ordered Hf<sub>0.5</sub>Zr<sub>0.25</sub>Ti<sub>0.25</sub>O<sub>2</sub> in Pmmm by DFT (r2SCAN) → unit cell volume (12 atoms) 144.7 Å³
Ba<sub>3</sub>Ta<sub>5</sub>O<sub>15</sub> in P4/mbm by DFT (r2SCAN) → unit cell volume (46 atoms) 635.7 Å³, volume per atom 13.82 Å³
CoAu in P4/mmm by DFT (r2SCAN) → conventional cell volume (2 atoms) 29.22 Å³, volume per atom 14.61 Å³
LiMoIr6 in P-6m2 by DFT (r2SCAN) → unit cell volume 111.9 Å³, number of formula units Z 1
Ta<sub>2</sub>S<sub>5</sub> in Pmm2 by MACE-MPA-0 (machine-learned potential) → cell volume V 316.6 Å³, number of formula units Z 2
Au<sub>4</sub>Ga<sub>3</sub> in Fmm2 by DFT-PBEsol → conventional cell volume 476.5 Å³, number of atoms in the cell 28
Ca<sub>2</sub>SnGeO<sub>6</sub> in I4/m by DFT-PBEsol → volume of the conventional unit cell 228.8 Å³, number of formula units Z 2
C<sub>8</sub>H<sub>6</sub>O<sub>4</sub> in P-1 by PET-OMAD-S+D3(BJ) (machine-learned potential) → cell volume (36 atoms) 330.7 Å³
NbSe in P-6m2 by DFT (LDA) → volume of the unit cell 33.86 Å³, number of formula units Z 1, volume per atom 16.93 Å³
WIr<sub>5</sub>Al<sub>4</sub> in P4/mmm by DFT (LDA) → cell volume (10 atoms) 133.7 Å³, volume per atom 13.37 Å³
BaCa<sub>2</sub>PbO in P4/mmm by RPBE → unit-cell volume (5 atoms) 142.4 Å³, volume per atom 28.48 Å³
Sr<sub>4</sub>Ni<sub>3</sub>P in Pmm2 by hybrid DFT (HSE06) → cell volume (8 atoms) 209.3 Å³
PdAu<sub>2</sub>Te<sub>6</sub> in P-31m by r²SCAN+rVV10 → cell volume V (9 atoms) 228.2 Å³
V<sub>3</sub>Be in Pm-3n by DFT (r2SCAN) → unit cell volume 97.92 Å³, number of formula units Z 2
PbGe<sub>2</sub>I<sub>6</sub> in R-3 by r²SCAN+rVV10 → unit cell volume (hexagonal axes, 27 atoms) 1020 Å³
Cd<sub>2</sub>OTe in I-42d by DFT (r2SCAN) → volume of the conventional unit cell 380.6 Å³, number of atoms in the cell 16, volume per atom 23.79 Å³
Au<sub>7</sub>Cu in Fmmm by PET-OMAD-S (machine-learned potential) → conventional cell volume (Z = 4) 522.7 Å³
CdFe<sub>2</sub>Te<sub>4</sub> in Pmn2<sub>1</sub> by DFT (r2SCAN) → conventional cell volume (Z = 2) 440.2 Å³
K<sub>2</sub>CaCdP<sub>2</sub> in P-4m2 by PET-OMat-S (machine-learned potential) → unit-cell volume 170.2 Å³, number of formula units Z 1
Pt<sub>4</sub>AgCu<sub>5</sub> in Pmmm by HISS → unit cell volume 138.3 Å³, number of atoms in the cell 10
Al<sub>3</sub>GaSb<sub>2</sub>As<sub>2</sub> in Fmm2 by RPBE → volume of the unit cell 878.6 Å³, number of formula units Z 4, volume per atom 27.46 Å³
Rb<sub>2</sub>SeCl<sub>4</sub>IBr in I4mm by BLYP → cell volume V (18 atoms) 676.0 Å³
Ta<sub>3</sub>NbCr<sub>8</sub> in P-4m2 by PET-OMat-S (machine-learned potential) → unit cell volume 166.6 Å³, number of formula units Z 1, volume per atom 13.88 Å³
CoNi<sub>3</sub>Ag<sub>4</sub>Cu<sub>8</sub> in P3m1 by DFT (r2SCAN) → unit cell volume 205.7 Å³, number of atoms in the cell 16
Ge<sub>2</sub>Si in P-62m by DFT (r2SCAN) → volume of the unit cell (9 atoms) 160.8 Å³
TiV<sub>5</sub>Sn<sub>2</sub> in P-4m2 by DFT (r2SCAN) → volume of the conventional unit cell 123.7 Å³, number of formula units Z 1
CoMnFe2O6 in R3 by r²SCAN+U → volume of the conventional unit cell (hexagonal axes) 296.7 Å³, number of atoms in the cell 30, volume per atom 9.890 Å³
Hg-1223 (HgBa<sub>2</sub>Ca<sub>2</sub>Cu<sub>3</sub>O<sub>8</sub>) by DFT-PBE → unit-cell volume 247.9 Å³, number of formula units Z 1
PdSeIBr in P-1 by r²SCAN+rVV10 → volume of the conventional unit cell (8 atoms) 220.6 Å³, volume per atom 27.58 Å³
PbCl<sub>3</sub> in Fm-3m by vdW-DF → volume of the conventional unit cell 1397 Å³, number of atoms in the cell 32
Ga3V3As8 in P-6 by DFT-PBEsol → unit cell volume (14 atoms) 324.5 Å³
Cs<sub>3</sub>SO<sub>4</sub>H in P-43m by r²SCAN+rVV10 → cell volume 207.2 Å³, number of formula units Z 1, volume per atom 23.02 Å³